r2SCAN+rVV10 predicts that Fm-3m MgO(100) on P42/mnm SnO2(110) has a work of separation of 1.16 J m-2, a minimum interfacial distance of 1.98 angstrom and an interface dipole Δ of -1.93 eV.
r2SCAN+rVV10 gives Im-3m Nb(100) on P4/nmm BaHCl(001) (remark: this method failed a lab check: work of separation) a work of separation of 0.741 J m-2.
r2SCAN+rVV10 predicts that R3m InGaZnO4(11-20) on R-3 In6WO12(11-20) has a work of separation of 1.63 J m-2, a minimum interfacial distance of 1.87 angstrom and an interface dipole Δ of 0.62 eV.
r2SCAN+rVV10 gives P4_2/mnm MoO2(100) on R-3m CdCN2(01-12), lattice match 2 (remark: this method failed a lab check: work of separation) a work of separation of 0.652 J m-2.